According to r2SCAN, AgCdCuS2SiTe2 (C2) has a unit cell volume (Z = 2) of 398.0 Å³.